monoclinic NiCoRu2Sr4Si4 (space group C2); HSE06 (remark: doubtful: it includes the strain energy of another functional's geometry); ΔE vs. I-42m order 17.02 meV per atom
monoclinic InHg2AgSe4 (space group C2); GGA-PBEsol; ΔE vs. I-42m order 1.692 meV per atom